First-principles data

In4Sb2S9 (P-3c1) | r2SCAN + SOC (remark: The undoped crystal's own electrons and holes change the coefficient by 10 μV/K or more up to 10¹⁸ per cm³ at 900 K, and the second set's often at heavier doping and lower temperature too. Those values hang on the gap, and on giving electrons and holes the same relaxation time. r2SCAN usually makes a gap too narrow. HSE06 gives these bands a gap of 1.43 eV) | intrinsic carrier density at 600 K 7.7e+15 cm^-3 | intrinsic carrier density at 900 K 5e+17 cm^-3
trigonal Cu2ScInO4 (P-3m1) | r2SCAN + SOC (remark: The undoped crystal's own electrons and holes change the coefficient by 10 μV/K or more up to 10¹⁹ per cm³ at 900 K, and the second set's often at heavier doping and lower temperature too. Those values hang on the gap, and on giving electrons and holes the same relaxation time. r2SCAN usually makes a gap too narrow. HSE06 gives these bands a gap of 2.10 eV) | intrinsic carrier density at 600 K 1.2e+16 cm^-3 | intrinsic carrier density at 900 K 5.9e+17 cm^-3
tetragonal Hf2Pt2AlSb (I-42d) | HSE06 + SOC | intrinsic carrier density at 600 K 7.2e+14 cm^-3 | intrinsic carrier density at 900 K 8.8e+16 cm^-3
Ca3Ga2As4 (Pnnm) | r2SCAN + SOC (remark: The undoped crystal's own electrons and holes change the coefficient by 10 μV/K or more up to 10¹⁸ per cm³ at 600 K and up to 10¹⁹ at 900 K, and the second set's often at heavier doping and lower temperature too. Those values, of which some even have their sign reversed, hang on the gap, and on giving electrons and holes the same relaxation time. r2SCAN usually makes a gap too narrow. HSE06 gives these bands a gap of 0.77 eV) | intrinsic carrier density at 300 K 1.1e+14 cm^-3 | intrinsic carrier density at 600 K 9.5e+16 cm^-3 | intrinsic carrier density at 900 K 1.5e+18 cm^-3
orthorhombic ScNiSi3 (Cmmm) | r2SCAN + SOC (remark: The undoped crystal's own electrons and holes change the coefficient by 10 μV/K or more up to 10²¹ per cm³ at 300 K, up to 10²¹ at 600 K and up to 10²¹ at 900 K, and the second set's often at heavier doping and lower temperature too. Those values hang on the overlap, and on giving electrons and holes the same relaxation time) | intrinsic carrier density at 300 K 5.2e+21 cm^-3 | intrinsic carrier density at 600 K 5.2e+21 cm^-3 | intrinsic carrier density at 900 K 5.2e+21 cm^-3
orthorhombic Cu2CdGeSe2S2 (Fmm2) | HSE06 + SOC | intrinsic carrier density at 600 K 1.9e+14 cm^-3 | intrinsic carrier density at 900 K 2e+16 cm^-3
tetragonal LiBeP (P4/nmm) | r2SCAN + SOC | intrinsic carrier density at 900 K 6.9e+15 cm^-3
tetragonal TmAgTe2 | r2SCAN + SOC (remark: The undoped crystal's own electrons and holes change the coefficient by 10 μV/K or more up to 10¹⁸ per cm³ at 900 K, and the second set's often at heavier doping and lower temperature too. Those values hang on the gap, and on giving electrons and holes the same relaxation time. r2SCAN usually makes a gap too narrow. In the DFT code and without spin-orbit coupling, HSE06 gives these bands a gap of 1.40 eV) | intrinsic carrier density at 600 K 2.7e+15 cm^-3 | intrinsic carrier density at 900 K 1.6e+17 cm^-3